crystal & symmetry & method & result \\
\hline
Ti$_{2}$Si & P4/nmm, no. 129 & DFT-LDA & unit cell volume 89.32 Å³; number of atoms in the cell 6 \\
Cs2Ni2PdS4 & Fmmm & r2SCAN+rVV10 & unit cell volume 871.6 Å³; number of formula units Z 4 \\
RbCeHgO$_{3}$ & C2/m, no. 12 & r2SCAN meta-GGA & unit cell volume 502.8 Å³; number of atoms in the cell 24; volume per atom 20.95 Å³ \\
K$_{4}$AgCl$_{5}$ & Immm, no. 71 & PET-OMat-S (machine-learned potential) & unit cell volume (Z = 2) 600.2 Å³ \\